Fe2CuZn [Cmm2, #35] by r2SCAN meta-GGA => computed band gap 0.0 eV
AlTaO4 [P21/c] by r2SCAN meta-GGA => nearest neighbours (Al–O) 1.89 Å, nearest neighbours (Ta–O) 1.96 Å
CsV4Se8O24Cl [I4] by r2SCAN+U => effective density of valence states at 300 K 4.9e+20 per cm³, distance to the next valence band of its spin 0.00 eV, distance to the valence top of the other spin 1.30 eV
calcium dialuminate [Cmcm, #63] by r2SCAN meta-GGA => electronic permittivity by r2SCAN 3.19